Simulation summary

ScSeS (space group #2); r2SCAN with spin–orbit coupling; undoped conductivity over relaxation time (best conducting, 900 K): 0.017 ×10¹⁸ per Ω m s; undoped conductivity over relaxation time (second, 900 K): 0.0030 ×10¹⁸ per Ω m s; undoped conductivity over relaxation time (third, 900 K): 0.00063 ×10¹⁸ per Ω m s
Mg30MnSnO32 (space group #123); r2SCAN+U; sizes of spin moments (with spin-orbit coupling, Mn): 4.01 μB
YIn3S6 (space group #11), point defect Tb(Y); HSE06 (remark: 4f levels left out); transition level above valence band (+2/0): 0.54 eV; transition level below conduction band (+2/0): 1.43 eV
Sr3GeO (space group #74), free carriers (electrons); r2SCAN with spin–orbit coupling (remark: The undoped crystal's own electrons and holes change the coefficient by 10 μV/K or more up to 10¹⁸ per cm³ at 600 K and up to 10¹⁹ at 900 K, and the second set's often at heavier doping and lower temperature too. Those values hang on the gap, and on giving electrons and holes the same relaxation time. r2SCAN usually makes a gap too narrow. HSE06 gives these bands a gap of 0.56 eV); Seebeck coefficient at 900 K (doping 1e+18 per cm³): -61 μV/K; Seebeck coefficient at 900 K (doping 1e+19 per cm³): -280 μV/K; Seebeck coefficient at 900 K (doping 1e+20 per cm³): -168 μV/K; Seebeck coefficient at 900 K (doping 1e+21 per cm³): -69 μV/K